Computed values

Within r2SCAN with HSE06 band edges, a vacant oxygen site in O$_{14}$PtSi$_{2}$Sr$_{8}$ (space group C2, No. 5) (on the 4c site with fractional coordinates (0.04, 0.5, 0.76)) (remark: further charges may be stable) is found to have an emission bandwidth at room temperature for electron capture by a center of charge +1 of 0.60 eV. A vacant fluorine site in Ba$_{2}$F$_{6}$OTi (space group Cc, No. 9) (Wyckoff position 4a (0.32, 0.46, 0.05)) was studied in r2SCAN with HSE06 band edges (remark: further charges may be stable; Its formation energy is below zero at every Fermi level, so either the crystal takes up this defect in bulk, or a competing phase that would limit it isn't listed), where its 300 K emission peak width (FWHM) for capture of a VBM hole by the 0 charge state equals 0.76 eV. Oxygen on the nitrogen site in Mg$_{3}$N$_{4}$SrTi (space group I4$_{1}$/a, No. 88) (Wyckoff site 16f, x = 0.08, y = 0.08, z = 0.94) was studied in r2SCAN with HSE06 band edges (remark: further charges may be stable), where its 300 K emission peak width (FWHM) for capture of a VBM hole by the 0 charge state equals 0.59 eV. Antisite oxygen on the fluorine sublattice in F$_{2}$O$_{3}$Sr$_{2}$Ti (space group P4/nmm, No. 129) (on the 2c site with fractional coordinates (0.25, 0.25, 0.56)) was studied in r2SCAN with HSE06 band edges (remark: further charges may be stable), where its emission bandwidth at room temperature for electron capture by a center of charge 0 equals 0.63 eV. Within r2SCAN with HSE06 band edges, Zr on Sc's site in K4Er3ScO8 (space group R-3m) (remark: further charges may be stable) is found to have a 300 K emission peak width (FWHM) for capture of a VBM hole by the 0 charge state of 0.67 eV. Within r2SCAN with HSE06 band edges, N on O's site in MgTa2O6 (space group Pbcn) (site 8d at 0.24 0.37 0.42) is found to have an emission bandwidth at room temperature for electron capture by a center of charge 0 of 0.69 eV. Within r2SCAN with HSE06 band edges, gadolinium on the aluminum site in wurtzite aluminium nitride (space group P6$_{3}$mc, No. 186) is found to have an emission bandwidth at room temperature for electron capture by a center of charge +1 of 0.55 eV. Si on Li's site in LiSi2N3 (space group Cmc21) was studied in r2SCAN with HSE06 band edges, where its emission bandwidth at room temperature for electron capture by a center of charge +2 equals 0.72 eV.